Q: What does vdW-DF give for rhombohedral Cd5SSeTe3 (space group R3m) (7% unlike-species pairs, R3m ordering) (remark: doubtful: it includes the strain energy of another functional's geometry)?
A: The relative energy vs. the R3m ordering with 14% heteroatomic pairs is -0.003 meV atom⁻¹.